Computed values

Calculations on SrSbAsO<sub>6</sub> (space group P312, #149) with r²SCAN yield a vibrational free energy (50 K) of 74 meV/atom, a vibrational free energy (100 K) of 72 meV/atom, a vibrational free energy (200 K) of 64 meV/atom, a vibrational free energy (298 K) of 49 meV/atom, a vibrational free energy (600 K) of -31 meV/atom and a vibrational free energy (1000 K) of -192 meV/atom. Calculations on Rb3Li2YF9 (space group P-3m1) with HSE06 yield a computed band gap of 0.0 eV. Calculations on Sr<sub>4</sub>GeSe<sub>5</sub> (space group I4, #79) with LDA (remark: doubtful) yield a mean electron mass of 0.41 m_e. With r²SCAN, we obtain for Ta5GaSn2 (space group I4/mcm) a resistivity times mean free path along worst axis of 27.2 ×10⁻¹⁶ Ω m². With r2SCAN+rVV10, we obtain for CBrF<sub>3</sub> (space group Cmc2<sub>1</sub>, #36) a net moment of 0.0 μB/atom. With r2SCAN with hybrid band edges, we obtain for the interface between a-Al<sub>0.5</sub>Hf<sub>0.5</sub>O<sub>1.27</sub>N<sub>0.32</sub> and gallium nitride (remark: a learned potential made the glass; this method failed a lab check: barrier for electrons) an electron barrier of 1.82 eV. Calculations on ordered Hg<sub>0.5</sub>Cd<sub>0.5</sub>Te (space group Pbam, #55) with DD-RSH-CAM with spin-orbit coupling yield a computed band gap of 1.2 eV. With r²SCAN, we obtain for K<sub>2</sub>Ti(IO<sub>3</sub>)<sub>6</sub> (space group R-3, #148) (at 600 kelvin) a lattice thermal conductivity of 1.0 W/(m K), an isotopically pure lattice thermal conductivity of 1.0 W/(m K), a lattice thermal conductivity in 100 nm grains of 0.99 W/(m K), a lattice thermal diffusivity of 0.42 mm²/s, an isochoric heat capacity of 2.48 MJ/(m³ K) and a heat capacity weighted anharmonic linewidth percent of frequency of 6.8.